With r2SCAN+U, we obtain for double perovskite Sr<sub>2</sub>CoTeO<sub>6</sub> a net moment of 0.00 μB/formula unit.
With r2SCAN meta-GGA, we obtain for ThSF<sub>2</sub> (P2<sub>1</sub>/m, monoclinic) a magnetic moment of 0.00 μB per formula unit.
Calculations on Ni2Os(CN)6 (P-31m) with DFT (PBEsol) yield a total spin moment of 0.00 μB/formula unit.
Calculations on vacancy-ordered double perovskite Rb<sub>2</sub>PtBr<sub>6</sub> with DFT (PBE) yield a total magnetic moment of 0.00 μB per formula unit.
With r2SCAN meta-GGA, we obtain for Ga<sub>14</sub>AlCrO<sub>24</sub> (P1, triclinic) (remark: the magnetic order is undecided) a total spin moment of 3.00 μB per formula unit.
With r2SCAN meta-GGA, we obtain for LuRuO<sub>4</sub> (P2<sub>1</sub>2<sub>1</sub>2, orthorhombic) a total spin moment of 0.00 μB per formula unit.
Calculations on HfTi<sub>2</sub>Li<sub>3</sub> (P4/mmm, tetragonal) with N12-SX (remark: another spin order may be lower) yield a magnetic moment of 2.15 μB per formula unit.
With r2SCAN meta-GGA, we obtain for Tl<sub>3</sub>RuBr<sub>2</sub>F<sub>6</sub> (C2/m, monoclinic) a total spin moment of 0.00 μB per formula unit.
Calculations on Ti<sub>2</sub>Ni (Fd-3m, cubic) with r2SCAN meta-GGA (remark: the magnetic order is undecided) yield a magnetic moment of 0.26 μB per formula unit.
With r2SCAN meta-GGA, we obtain for Ag<sub>8</sub>Hg<sub>3</sub>MnGe<sub>4</sub>O<sub>16</sub> (Imm2, orthorhombic) (remark: the magnetic order is undecided) a magnetic moment per formula unit of 4.13 μB.
Calculations on InTaSe<sub>2</sub> (P-6m2, hexagonal) with r2SCAN meta-GGA yield a net magnetic moment of 0.00 μB per formula unit.
Calculations on FeCo<sub>2</sub>AlC (P4/mmm, tetragonal) with DFT (PBEsol) (remark: other calculations of this phase find no net moment) yield a magnetic moment of 0.93 μB per formula unit.
With r2SCAN+rVV10, we obtain for Lu4TcTe2 (I4/mcm) a total spin moment of 0.00 μB per formula unit.
Calculations on Hf<sub>2</sub>IrPt<sub>5</sub> (P-62m, hexagonal) with r2SCAN meta-GGA yield a total spin moment per formula unit of 0.00 μB.
Calculations on CsK2As7 (Cc) with r2SCAN meta-GGA yield a total spin moment of 0.00 μB per formula unit.
With r2SCAN meta-GGA, we obtain for Re<sub>8</sub>OsPt (P2<sub>1</sub>/m, monoclinic) a magnetic moment of 0.00 μB per formula unit.
Calculations on Cu<sub>3</sub>O<sub>2</sub> (I-42d, tetragonal) with r2SCAN meta-GGA yield a magnetic moment per formula unit of 0.00 μB.
With vdW-DF-cx, we obtain for WAl4 (Cm) a net moment of 0.00 μB/formula unit.
Calculations on Sc2ZrS4 (Cmmm) with r2SCAN+rVV10 yield a net magnetic moment per formula unit of 0.00 μB.
Calculations on HfXe<sub>15</sub>N<sub>16</sub>H<sub>16</sub>O<sub>48</sub>F<sub>32</sub> (Cm, monoclinic) with r2SCAN+D4 (remark: the magnetic order is undecided) yield a net magnetic moment per formula unit of 2.00 μB.
Calculations on Fe<sub>2</sub>In (Cmmm, orthorhombic) with revPBE (remark: not the ground state) yield a net moment of 0.00 μB/formula unit.
Calculations on Y<sub>3</sub>Co<sub>2</sub>Si<sub>3</sub> (Cmcm, orthorhombic) with DFT (PBE) yield a total magnetic moment per formula unit of 0.00 μB.
Calculations on Mn<sub>2</sub>S<sub>3</sub> (R-3c, rhombohedral) with r2SCAN meta-GGA yield a total magnetic moment of 0.00 μB per formula unit.
With r2SCAN meta-GGA, we obtain for YPtGa (P-62m, hexagonal) a magnetic moment of 0.00 μB per formula unit.